| Compound | Space group | Method | Result |
|---|---|---|---|
| Nb4GaC2 | Cmcm | DFT (r2SCAN) | plasma frequency 3.20 eV; RMS Fermi velocity 3.61 ×10⁵ m/s; ρ0 × λ 19.2 ×10⁻¹⁶ Ω m²; minimum plasma frequency 2.48 eV; maximum plasma frequency 3.79 eV; resistivity scaling figure of merit ρλ for the best axis 13.8 ×10⁻¹⁶ Ω m² |
| LuPtGe | Pnma | DFT (r2SCAN) | plasma frequency 4.19 eV; RMS Fermi velocity 5.99 ×10⁵ m/s; ρ0 × λ 17.8 ×10⁻¹⁶ Ω m²; minimum plasma frequency 3.53 eV; maximum plasma frequency 5.17 eV; resistivity scaling figure of merit ρλ for the best axis 11.5 ×10⁻¹⁶ Ω m² |
| SrGa2Ge | Pnma | DFT (r2SCAN) | plasma frequency 2.67 eV; RMS Fermi velocity 5.06 ×10⁵ m/s; ρ0 × λ 39.4 ×10⁻¹⁶ Ω m²; minimum plasma frequency 1.59 eV; maximum plasma frequency 3.99 eV; resistivity scaling figure of merit ρλ for the best axis 20.3 ×10⁻¹⁶ Ω m² |
| Mg4In2Bi | I-42d | DFT (r2SCAN) | plasma frequency 4.06 eV; RMS Fermi velocity 5.84 ×10⁵ m/s; ρ0 × λ 19.1 ×10⁻¹⁶ Ω m²; minimum plasma frequency 4.00 eV; maximum plasma frequency 4.08 eV; resistivity scaling figure of merit ρλ for the best axis 18.7 ×10⁻¹⁶ Ω m² |
| Mo2N | P6_3/mmc | DFT (r2SCAN) | plasma frequency 5.09 eV; RMS Fermi velocity 3.81 ×10⁵ m/s; ρ0 × λ 7.89 ×10⁻¹⁶ Ω m²; minimum plasma frequency 4.95 eV; maximum plasma frequency 5.16 eV; resistivity scaling figure of merit ρλ for the best axis 7.84 ×10⁻¹⁶ Ω m² |
| BaLaSn | I4/mmm | DFT (r2SCAN) | plasma frequency 1.92 eV; RMS Fermi velocity 3.49 ×10⁵ m/s; ρ0 × λ 49.6 ×10⁻¹⁶ Ω m²; minimum plasma frequency 0.39 eV; maximum plasma frequency 2.33 eV; resistivity scaling figure of merit ρλ for the best axis 33.7 ×10⁻¹⁶ Ω m² |
| CuMn3Fe8O16 | R3m | r²SCAN+U | plasma frequency 0.56 eV; RMS Fermi velocity 0.98 ×10⁵ m/s; ρ0 × λ 178 ×10⁻¹⁶ Ω m²; minimum plasma frequency 0.07 eV; maximum plasma frequency 0.69 eV; resistivity scaling figure of merit ρλ for the best axis 120 ×10⁻¹⁶ Ω m² |
| Y2MnAgC | P4/mmm | DFT (r2SCAN) | plasma frequency 2.90 eV; RMS Fermi velocity 4.20 ×10⁵ m/s; ρ0 × λ 25.6 ×10⁻¹⁶ Ω m²; minimum plasma frequency 2.82 eV; maximum plasma frequency 3.05 eV; resistivity scaling figure of merit ρλ for the best axis 24.3 ×10⁻¹⁶ Ω m² |
| Ba4LaBi3O12 | Im-3m | DFT (r2SCAN) | plasma frequency 1.74 eV; RMS Fermi velocity 3.38 ×10⁵ m/s; ρ0 × λ 56.3 ×10⁻¹⁶ Ω m² |
| Pd6BiSb2 | P-62m | DFT (r2SCAN) | plasma frequency 5.27 eV; RMS Fermi velocity 5.39 ×10⁵ m/s; ρ0 × λ 11.7 ×10⁻¹⁶ Ω m²; minimum plasma frequency 4.54 eV; maximum plasma frequency 5.60 eV; resistivity scaling figure of merit ρλ for the best axis 10.9 ×10⁻¹⁶ Ω m² |
| KGe2Cl6 | C2/m | r²SCAN+rVV10 | plasma frequency 3.04 eV; RMS Fermi velocity 9.64 ×10⁵ m/s; ρ0 × λ 51.1 ×10⁻¹⁶ Ω m²; minimum plasma frequency 0.06 eV; maximum plasma frequency 5.26 eV; resistivity scaling figure of merit ρλ for the best axis 17.0 ×10⁻¹⁶ Ω m² |
| Cu11Sb3 | Amm2 | DFT (r2SCAN) | plasma frequency 4.59 eV; RMS Fermi velocity 7.21 ×10⁵ m/s; ρ0 × λ 17.8 ×10⁻¹⁶ Ω m²; minimum plasma frequency 3.64 eV; maximum plasma frequency 5.69 eV; resistivity scaling figure of merit ρλ for the best axis 13.0 ×10⁻¹⁶ Ω m² |